DFT results

K3B6O10Br (R3m) was studied in BEEF-vdW, where its volume of the unit cell (hexagonal axes) equals 822.0 Å³ and its number of atoms in the cell equals 60. Within GGA-PBEsol, BeCdZn2Te4 (R3m) is found to have a conventional cell volume (hexagonal axes) of 669.7 Å³, a number of atoms in the cell of 24 and a volume per atom of 27.90 Å³. CsMgCl3·6H2O (C2/c) was studied in r²SCAN, where its unit cell volume (92 atoms) equals 1236 Å³. Within DFT-LDA, Ca2Pt2Ge (C2/c) is found to have a unit cell volume (20 atoms) of 399.0 Å³.